{"formula": "Chevrel phase Mo₆CaS₈", "case": "(101̄1) facet, outermost layer S, subsurface MoS", "xc": "r2SCAN", "vacuum work function [eV]": 5.44}
{"formula": "Fe8N", "sg": "I4/mmm", "case": "(001) surface, ending in half a plane of Fe over Fe4N", "xc": "r2SCAN", "vacuum work function [eV]": 3.79}
{"formula": "Tb₂MgGe₂ (terbium magnesium germanide)", "sg": "P4/mbm, tetragonal", "case": "(001) facet, outermost layer 2 Tb, subsurface MgGe₂", "xc": "r2SCAN", "vacuum work function [eV]": 3.50}
{"formula": "La₂Pt₃Ge (lanthanum platinum germanide)", "sg": "Pmm2, orthorhombic", "case": "(010) facet, outermost layer LaPt₂, subsurface LaPtGe", "xc": "r2SCAN", "vacuum work function [eV]": 3.38}
{"formula": "RbCo₃O₆ (rubidium cobalt oxide)", "case": "(010)-oriented film, about 13 Å thick (on the ordered crystal's own axes), with Ir for the outermost Co", "xc": "N12", "vacuum work function [eV]": 4.53}
{"formula": "Sc₃CuSi₂ (scandium copper silicide)", "sg": "Pnma, orthorhombic", "case": "(001) facet", "xc": "r2SCAN+rVV10", "vacuum work function [eV]": 3.82}
{"formula": "TlTa₄Hf₁₆C₁₆Sb₈", "sg": "P3̄m1, trigonal", "case": "(0001) facet", "xc": "r2SCAN+rVV10", "vacuum work function [eV]": 3.61}
{"formula": "intermetallic Sc₂RuIr", "sg": "Fm3̄m, cubic", "case": "(211) facet", "xc": "r2SCAN", "vacuum work function [eV]": 3.60}
{"formula": "L10 PdMn", "sg": "P4/mmm, tetragonal", "case": "(001) facet, outermost layer Mn, subsurface Pd", "xc": "r2SCAN", "vacuum work function [eV]": 4.28}
{"formula": "KOs2O6", "sg": "P-1", "case": "(001) surface", "xc": "r2SCAN+rVV10", "vacuum work function [eV]": 4.34}
{"formula": "WNbGeSi₃", "sg": "P4mm, tetragonal", "case": "(110) facet", "xc": "r2SCAN", "vacuum work function [eV]": 4.17}
{"formula": "MnCoGe (manganese cobalt germanide)", "sg": "P3m1, trigonal", "case": "(101̄2) facet, outermost layer Ge, subsurface Co and 2 Mn", "xc": "r2SCAN", "vacuum work function [eV]": 4.42}
{"formula": "intermetallic MnNi₄Ga₃", "sg": "R3̄m, rhombohedral", "case": "(101̄1) facet, outermost layer half a layer of Ga, subsurface Ni, Ga, Ni and Mn", "xc": "r2SCAN", "vacuum work function [eV]": 4.59}
{"formula": "Hf3Zr2Fe2", "sg": "C2/m", "case": "(100) surface, ending in half a plane of Hf over Hf and Zr", "xc": "r2SCAN", "vacuum work function [eV]": 3.62}
{"formula": "CaLa5In3", "sg": "P-62m", "case": "(10-11) surface, ending in half a plane of LaIn over La and La", "xc": "r2SCAN", "vacuum work function [eV]": 2.97}
{"formula": "YMgCu4", "sg": "F-43m", "case": "(100) surface, ending in 2 Cu over Mg", "xc": "r2SCAN", "vacuum work function [eV]": 3.87}
{"formula": "intermetallic Mo₂Tc", "sg": "P3̄m1, trigonal", "case": "(101̄2) facet", "xc": "r2SCAN+rVV10", "vacuum work function [eV]": 4.76}
{"formula": "UFe4P12", "sg": "Im-3", "case": "(110) surface, ending in half a plane of Fe2P2 over 2 P", "xc": "r2SCAN", "vacuum work function [eV]": 4.81}
{"formula": "CsCl-type GaRh", "case": "(100) facet", "xc": "r2SCAN", "vacuum work function [eV]": 4.38}
{"formula": "B2 cobalt aluminide", "sg": "Pm3̄m, cubic", "case": "(210) facet", "xc": "r2SCAN+rVV10", "vacuum work function [eV]": 4.39}
{"formula": "ScIr₃B₄ (scandium iridium boride)", "sg": "P6₃/m, hexagonal", "case": "(112̄0) facet, outermost layer half a layer of B, subsurface Sc₂B₂", "xc": "r2SCAN", "vacuum work function [eV]": 3.67}
{"formula": "intermetallic MgHf₂Rh₄Zn", "sg": "R3̄m, rhombohedral", "case": "(101̄1) facet, outermost layer half a layer of Mg, subsurface Rh", "xc": "r2SCAN", "vacuum work function [eV]": 3.76}
{"formula": "intermetallic ScRh₃Ga₂", "sg": "P3̄m1, trigonal", "case": "(0001) facet, outermost layer Rh, subsurface Ga", "xc": "r2SCAN", "vacuum work function [eV]": 4.63}
{"formula": "intermetallic BaRhSn₄", "sg": "Pmma, orthorhombic", "case": "(100) facet", "xc": "r2SCAN", "vacuum work function [eV]": 4.06}
{"formula": "La2PdZn", "sg": "P21/m", "case": "(010) surface, 9.2 Å film", "xc": "rev-vdW-DF2", "vacuum work function [eV]": 3.19}
{"formula": "intermetallic Th₅Tc₃", "sg": "P6₃/mcm, hexagonal", "case": "(0001) facet", "xc": "PBEsol", "vacuum work function [eV]": 2.96}
{"formula": "Sr₅Ge₃ (strontium germanide)", "sg": "I4/mcm, tetragonal", "case": "(112) facet", "xc": "r2SCAN", "vacuum work function [eV]": 2.14}
{"formula": "Heusler InAu₂Th", "case": "(110) facet, 7.5 Å film", "xc": "r2SCAN", "vacuum work function [eV]": 3.70}
{"formula": "intermetallic Ca₂ZnAl₃", "sg": "Cm, monoclinic", "case": "(001) facet, outermost layer CaAl, subsurface Al", "xc": "r2SCAN", "vacuum work function [eV]": 3.10}
{"formula": "C15 Ir₂Yb", "case": "(311) facet, outermost layer Ir, subsurface Yb", "xc": "r2SCAN", "vacuum work function [eV]": 4.12}
{"formula": "half-Heusler NiMnSb", "case": "(100) facet, outermost layer MnSb, subsurface Ni", "xc": "r2SCAN", "vacuum work function [eV]": 4.26}
{"formula": "Mn₅GeB₂", "sg": "I4/mcm, tetragonal", "case": "(101) facet, outermost layer Mn, subsurface Ge", "xc": "r2SCAN", "vacuum work function [eV]": 3.96}